{"formula": "Mg2Cd4S3Se3", "sg": "P3m1, #156", "case": "neutral native Se interstitial, supercell size: 36 atoms, reference: pure elements", "xc": "r2SCAN+D4", "formation energy [eV]": 1.60}